DFT results

According to r2SCAN meta-GGA, MoAgZn₂ intermetallic (P4/mmm) has a ΔE_hull of 92 meV/atom, a cohesive energy of the solid of 2.82 eV/atom, a DOS at the Fermi level of 0.30 per eV per atom, a bare electronic specific heat coefficient γ of 2.80 mJ/(mol K²) and a crystallographic density Dx of 9.28 g/cc.

According to r2SCAN meta-GGA, yttrium iridium germanide (Y₂Ir₂Ge) (C2/c) has a ΔE_hull of 5 meV/atom, a cohesive energy of the solid of 6.22 eV/atom, a DOS at the Fermi level of 0.66 per eV per atom, a bare electronic specific heat coefficient γ of 7.80 mJ/(mol K²), a crystallographic density Dx of 10.49 g/cc and a formation energy with SOC of -0.940 eV/atom.

At the r2SCAN meta-GGA level, Cu2Au5Zn5 (C2/m) shows a ΔE_hull of 24 meV/atom, a cohesive energy of the solid of 2.86 eV/atom, a DOS at the Fermi level of 0.24 per eV per atom, a bare electronic specific heat coefficient γ of 7.0 mJ/(mol K²), a crystallographic density Dx of 13.29 g/cc and a formation energy with SOC of -0.183 eV/atom.

At the r2SCAN meta-GGA level, cerium gold oxide (CeAuO) (P4/nmm) shows a ΔE_hull of 0.0 meV/atom, a cohesive energy of the solid of 5.78 eV/atom, a DOS at the Fermi level of 0.62 per eV per atom, a bare electronic specific heat coefficient γ of 4.35 mJ/(mol K²), a crystallographic density Dx of 10.08 g/cc and a formation energy with SOC of -2.353 eV/atom.

At the r2SCAN meta-GGA level, WIr₃Ga₂ intermetallic (P4/mmm) shows a ΔE_hull of 52 meV/atom, a cohesive energy of the solid of 6.23 eV/atom, a DOS at the Fermi level of 0.34 per eV per atom, a bare electronic specific heat coefficient γ of 4.86 mJ/(mol K²), a crystallographic density Dx of 17.55 g/cc and a formation energy with SOC of -0.365 eV/atom.

At the r2SCAN meta-GGA level, MgIn₂Ga₂ intermetallic (P4/mbm) shows a ΔE_hull of 98 meV/atom, a cohesive energy of the solid of 2.43 eV/atom, a DOS at the Fermi level of 0.42 per eV per atom, a bare electronic specific heat coefficient γ of 4.95 mJ/(mol K²) and a crystallographic density Dx of 5.94 g/cc.

According to r2SCAN meta-GGA, Sc6Co5Cu (Immm) has a ΔE_hull of 3 meV/atom, a cohesive energy of the solid of 4.60 eV/atom, a DOS at the Fermi level of 0.40 per eV per atom, a bare electronic specific heat coefficient γ of 11.2 mJ/(mol K²) and a crystallographic density Dx of 5.48 g/cc.

According to r2SCAN meta-GGA, NiSbF (Pmmn) has a ΔE_hull of 410 meV/atom, a cohesive energy of the solid of 3.53 eV/atom, a DOS at the Fermi level of 0.39 per eV per atom, a bare electronic specific heat coefficient γ of 2.76 mJ/(mol K²), a crystallographic density Dx of 7.52 g/cc and a formation energy with SOC of -0.835 eV/atom.

According to r2SCAN meta-GGA, Sr3Pt4Ga4 (Immm) has a ΔE_hull of 21 meV/atom, a cohesive energy of the solid of 4.49 eV/atom, a DOS at the Fermi level of 0.50 per eV per atom, a bare electronic specific heat coefficient γ of 13.0 mJ/(mol K²), a crystallographic density Dx of 8.97 g/cc and a formation energy with SOC of -0.880 eV/atom.

According to r2SCAN meta-GGA, FeRh12Pt3 (P4/mmm) has a ΔE_hull of 35 meV/atom, a cohesive energy of the solid of 5.48 eV/atom, a DOS at the Fermi level of 1.33 per eV per atom, a bare electronic specific heat coefficient γ of 50.1 mJ/(mol K²), a crystallographic density Dx of 13.95 g/cc and a formation energy with SOC of -0.046 eV/atom.

At the r2SCAN meta-GGA level, MnPd₃Zn₂ intermetallic (Cmmm) shows a ΔE_hull of 6 meV/atom, a cohesive energy of the solid of 3.65 eV/atom, a DOS at the Fermi level of 0.20 per eV per atom, a bare electronic specific heat coefficient γ of 2.82 mJ/(mol K²) and a crystallographic density Dx of 9.83 g/cc.

According to r2SCAN meta-GGA, strontium platinum antimonide (SrPt₂Sb₂) (C2/m) has a ΔE_hull of 54 meV/atom, a cohesive energy of the solid of 4.44 eV/atom, a DOS at the Fermi level of 0.40 per eV per atom, a bare electronic specific heat coefficient γ of 4.70 mJ/(mol K²), a crystallographic density Dx of 9.96 g/cc and a formation energy with SOC of -0.759 eV/atom. In the lab, SrPt2Sb2 (possible derivative of CaBe2Ge2 type, structure unresolved) shows a Sommerfeld coefficient of 9.2 mJ/(mol K²) (polycrystal, specific heat).

According to r2SCAN meta-GGA, Ce2TiReN6 (P21/c) has a ΔE_hull of 55 meV/atom, a cohesive energy of the solid of 6.13 eV/atom, a DOS at the Fermi level of 0.36 per eV per atom, a bare electronic specific heat coefficient γ of 8.6 mJ/(mol K²), a crystallographic density Dx of 8.39 g/cc and a formation energy with SOC of -1.240 eV/atom.

According to r2SCAN meta-GGA, erbium indium germanide (Er₁₁In₆Ge₄) (I4/mmm) has a ΔE_hull of 0.0 meV/atom, a DOS at the Fermi level of 0.38 per eV per atom, a bare electronic specific heat coefficient γ of 18.7 mJ/(mol K²) and a crystallographic density Dx of 9.03 g/cc.

At the r2SCAN meta-GGA level, nickel gold tin antimonide (Ni₂AuSn₂Sb₂) (R-3m) shows a ΔE_hull of 61 meV/atom, a cohesive energy of the solid of 3.61 eV/atom, a DOS at the Fermi level of 0.44 per eV per atom, a bare electronic specific heat coefficient γ of 7.35 mJ/(mol K²), a crystallographic density Dx of 9.32 g/cc and a formation energy with SOC of -0.134 eV/atom.

According to r2SCAN meta-GGA, V₂PdGa intermetallic (P4/mmm) has a ΔE_hull of 28 meV/atom, a cohesive energy of the solid of 4.43 eV/atom, a DOS at the Fermi level of 0.47 per eV per atom, a bare electronic specific heat coefficient γ of 4.44 mJ/(mol K²) and a crystallographic density Dx of 8.12 g/cc.

At the r2SCAN meta-GGA level, La₂Pt₂In intermetallic (Cmmm) shows a ΔE_hull of 36 meV/atom, a cohesive energy of the solid of 5.46 eV/atom, a DOS at the Fermi level of 0.60 per eV per atom, a bare electronic specific heat coefficient γ of 7.10 mJ/(mol K²), a crystallographic density Dx of 10.18 g/cc and a formation energy with SOC of -1.103 eV/atom.

At the r2SCAN meta-GGA level, vanadium boride (V₃B₄) (Immm) shows a ΔE_hull of 6 meV/atom, a cohesive energy of the solid of 6.42 eV/atom, a DOS at the Fermi level of 0.38 per eV per atom, a bare electronic specific heat coefficient γ of 6.23 mJ/(mol K²) and a crystallographic density Dx of 5.51 g/cc. Experimentally, V3B4 (Immm) has a density of 5.44 g/cm³ (D7b, Mn3B4 type, X-ray density).

According to r2SCAN meta-GGA, strontium copper gold arsenide (Sr₂Cu₃AuAs₄) (P-4m2) has a ΔE_hull of 36 meV/atom, a cohesive energy of the solid of 3.61 eV/atom, a DOS at the Fermi level of 0.37 per eV per atom, a bare electronic specific heat coefficient γ of 8.8 mJ/(mol K²), a crystallographic density Dx of 7.37 g/cc and a formation energy with SOC of -0.592 eV/atom.

According to r2SCAN meta-GGA, tantalum niobium antimonide (TaNb₂Sb) (P4₂/mmc) has a ΔE_hull of 1 meV/atom, a cohesive energy of the solid of 6.14 eV/atom, a DOS at the Fermi level of 0.33 per eV per atom, a bare electronic specific heat coefficient γ of 3.08 mJ/(mol K²), a crystallographic density Dx of 11.04 g/cc and a formation energy with SOC of -0.296 eV/atom.

At the r2SCAN meta-GGA level, yttrium platinum oxide (Y₃PtO) (Cmcm) shows a ΔE_hull of 63 meV/atom, a cohesive energy of the solid of 6.00 eV/atom, a DOS at the Fermi level of 0.67 per eV per atom, a bare electronic specific heat coefficient γ of 7.95 mJ/(mol K²), a crystallographic density Dx of 7.67 g/cc and a formation energy with SOC of -1.824 eV/atom.

According to r2SCAN meta-GGA, Sc₃Zn₃Ga₂ intermetallic (Cmcm) has a ΔE_hull of 65 meV/atom, a cohesive energy of the solid of 3.27 eV/atom, a DOS at the Fermi level of 0.57 per eV per atom, a bare electronic specific heat coefficient γ of 10.72 mJ/(mol K²) and a crystallographic density Dx of 5.44 g/cc.

According to r2SCAN meta-GGA, Ru₅RhAl₆ intermetallic (Cmmm) has a ΔE_hull of 2 meV/atom, a cohesive energy of the solid of 5.68 eV/atom, a DOS at the Fermi level of 0.68 per eV per atom, a bare electronic specific heat coefficient γ of 19.2 mJ/(mol K²) and a crystallographic density Dx of 8.05 g/cc.

At the r2SCAN meta-GGA level, LaNi₂SbP (P4/nmm) shows a ΔE_hull of 53 meV/atom, a cohesive energy of the solid of 4.74 eV/atom, a DOS at the Fermi level of 0.39 per eV per atom, a bare electronic specific heat coefficient γ of 4.65 mJ/(mol K²), a crystallographic density Dx of 7.57 g/cc and a formation energy with SOC of -0.908 eV/atom.